rhombohedral ZnAlBiTe (zinc aluminum bismuth telluride) in #160 by PET-OMat-S (machine-learned potential) -> lowest zone-center optical phonon frequency (negative if imaginary) 42.62 cm-1, Tr(κ$_L$)/3 at 300 K 8.539 W m⁻¹ K⁻¹, phonon thermal conductivity perpendicular to the c-axis at 300 K 8.267 W m⁻¹ K⁻¹, phonon thermal conductivity along the c-axis at 300 K 9.084 W m⁻¹ K⁻¹, average κ$_L$ at 300 K (isotopically pure) 8.646 W m⁻¹ K⁻¹
cubic VSi$_4$ (vanadium silicide) in #229 by MACE-MPA-0 (machine-learned potential) -> lowest zone-center optical phonon frequency (negative if imaginary) -58.45 cm-1
monoclinic BeCdSe$_2$ (beryllium cadmium selenide) in #8, -0.75% (010) biaxial strain by r2SCAN meta-GGA -> lowest zone-center optical phonon frequency (negative if imaginary) 38.95 cm-1, average high-frequency dielectric constant 6.143, polarization-averaged long-wavelength refractive index 2.479
tetragonal SrLi$_2$SiTe$_4$ in #121, +1.6% (001) biaxial strain by DFT (PBEsol) -> lowest zone-center optical phonon frequency (negative if imaginary) 47.41 cm-1
trigonal Al$_2$PAs in #156 by PET-OMAD-S (machine-learned potential) -> lowest zone-center optical phonon frequency (negative if imaginary) 78.04 cm-1, Tr(κ$_L$)/3 at 300 K 42.69 W m⁻¹ K⁻¹, phonon thermal conductivity perpendicular to the c-axis at 300 K 46.94 W m⁻¹ K⁻¹, phonon thermal conductivity along the c-axis at 300 K 34.20 W m⁻¹ K⁻¹, average κ$_L$ at 300 K (isotopically pure) 42.69 W m⁻¹ K⁻¹
tetragonal BaMnCoP$_2$ (barium manganese cobalt phosphide) in #119 by HSE06 hybrid DFT -> lowest zone-center optical phonon frequency (negative if imaginary) 99.25 cm-1
trigonal GaAlBP$_3$ in #156, pressurized to 8 GPa by r2SCAN meta-GGA -> lowest zone-center optical phonon frequency (negative if imaginary) 75.96 cm-1, Tr(κ$_L$)/3 at 300 K 42.60 W m⁻¹ K⁻¹, phonon thermal conductivity perpendicular to the c-axis at 300 K 48.38 W m⁻¹ K⁻¹, phonon thermal conductivity along the c-axis at 300 K 31.04 W m⁻¹ K⁻¹, average κ$_L$ at 300 K (isotopically pure) 44.30 W m⁻¹ K⁻¹
cubic SrAlF$_6$ (strontium aluminum fluoride) in #225, using the CaAlF$_6$ cell parameters by HSEsol -> lowest zone-center optical phonon frequency (negative if imaginary) -99.74 cm-1
trigonal ScGeIO$_6$ in #149, using the ScPbIO$_6$ cell parameters by WC -> lowest zone-center optical phonon frequency (negative if imaginary) -114.2 cm-1
orthorhombic YInO$_3$, +3% biaxial strain parallel to (001), zero out-of-plane strain by DFT (PBEsol) -> lowest zone-center optical phonon frequency (negative if imaginary) 64.27 cm-1
tetragonal intermetallic HfPtPdAu in #119 by DFT (PBEsol) -> lowest zone-center optical phonon frequency (negative if imaginary) 109.4 cm-1
rhombohedral BiGaF$_6$ (bismuth gallium fluoride) in #148, -0.5% (11$\bar{2}$0) biaxial strain by PBE0+SOC -> lowest zone-center optical phonon frequency (negative if imaginary) 80.10 cm-1
NbGa in Cmcm, -1% biaxial strain in the (010) plane by DFT (PBEsol) -> lowest zone-center optical phonon frequency (negative if imaginary) 92.58 cm-1
tetragonal KCuAl$_2$Se$_4$ (potassium copper aluminum selenide) in #82 by DFT (PBEsol) -> lowest zone-center optical phonon frequency (negative if imaginary) 35.82 cm-1
orthorhombic In$_4$NP$_3$ in #38 by DFT (PBEsol) -> lowest zone-center optical phonon frequency (negative if imaginary) 46.70 cm-1
rhombohedral InAlP$_2$ (indium aluminum phosphide) in #160 by DFT (PBEsol) -> lowest zone-center optical phonon frequency (negative if imaginary) 46.26 cm-1
YZrBi in I4/mmm, on the lattice of ScZrBi by r2SCAN meta-GGA -> lowest zone-center optical phonon frequency (negative if imaginary) 66.91 cm-1
trigonal VFeGaC (vanadium iron gallium carbide) in #164 by MACE-MPA-0 (machine-learned potential) -> lowest zone-center optical phonon frequency (negative if imaginary) 69.28 cm-1
monoclinic CsKH$_2$S$_2$ in #6, +2% biaxial strain parallel to (100), zero out-of-plane strain by r2SCAN meta-GGA -> lowest zone-center optical phonon frequency (negative if imaginary) 37.62 cm-1, average high-frequency dielectric constant 2.637, polarization-averaged long-wavelength refractive index 1.624
triclinic C$_{50}$H$_{60}$N$_4$S$_2$ in #2, pressurized to 4 GPa by rVV10 (remark: doubtful: the cell isn't fully relaxed) -> lowest zone-center optical phonon frequency (negative if imaginary) 45.11 cm-1
cubic MgZn$_3$Te$_4$ (magnesium zinc telluride) in #215, +3% biaxial strain parallel to (110), zero out-of-plane strain by r2SCAN meta-GGA -> lowest zone-center optical phonon frequency (negative if imaginary) 59.23 cm-1, average high-frequency dielectric constant 7.115, polarization-averaged long-wavelength refractive index 2.667
monoclinic PbSb$_2$O$_6$ in #12 by HSEsol -> lowest zone-center optical phonon frequency (negative if imaginary) 38.60 cm-1
tetragonal MgLi$_2$SnTe$_4$ (magnesium lithium tin telluride) in #82, pressurized to 1 GPa by HSE06 hybrid DFT -> lowest zone-center optical phonon frequency (negative if imaginary) 43.41 cm-1
tetragonal intermetallic MgZr$_2$Rh in #99, +0.5% uniaxial strain parallel to [110] by HSE06 hybrid DFT -> lowest zone-center optical phonon frequency (negative if imaginary) 126.5 cm-1
Mn7InN2 in P4/mmm by MACE-MPA-0 (machine-learned potential) -> lowest zone-center optical phonon frequency (negative if imaginary) 92.57 cm-1
tetragonal intermetallic SrMgZnGa$_2$ in #119, pressurized to 1 GPa by PET-OMat-S (machine-learned potential) -> lowest zone-center optical phonon frequency (negative if imaginary) 86.14 cm-1
tetragonal intermetallic V$_4$PtZn in #123 by HSE06 hybrid DFT -> lowest zone-center optical phonon frequency (negative if imaginary) 55.47 cm-1
rhombohedral Pb$_2$SnBr$_6$ (lead tin bromide) in #166, pressurized to 3 GPa by r²SCAN+rVV10 -> lowest zone-center optical phonon frequency (negative if imaginary) 25.08 cm-1
rhombohedral Rb$_2$K$_2$HgP$_2$ (rubidium potassium mercury phosphide) in #166 by PET-OMat-S (machine-learned potential) -> lowest zone-center optical phonon frequency (negative if imaginary) 41.46 cm-1
tetragonal AgCuAl$_2$S$_4$ (silver copper aluminum sulfide) in #121 by r2SCAN meta-GGA -> lowest zone-center optical phonon frequency (negative if imaginary) 71.03 cm-1
cubic Cs$_2$RbAsF$_6$ in #225 by PET-MAD-S 1.6 (machine-learned potential) -> lowest zone-center optical phonon frequency (negative if imaginary) -64.55 cm-1
tetragonal YNi$_2$GeP in #107 by DFT (PBEsol) -> lowest zone-center optical phonon frequency (negative if imaginary) 113.8 cm-1, 300 K lattice-scattering resistivity in the basal plane 21.26 uOhm cm, phonon-induced electrical resistivity in the c direction at 300 K 10.31 uOhm cm, electron-phonon mass enhancement parameter λ 0.307, electron MFP at 300 K 8.489 nm